Calculated properties

Ba2Gd2O5 (P4mm) by DFT-r2SCAN -> electron eff. mass (ab plane) 0.99 m0, c-axis electron effective mass 0.54 m0
Sr2YPaAs4 (P2/m) by r2SCAN+rVV10 -> effective mass of electrons at an angle of 3° to [101] 0.31 m0, electron effective mass along b 0.35 m0, effective mass of electrons at an angle of 5° to [10−1] 1.7 m0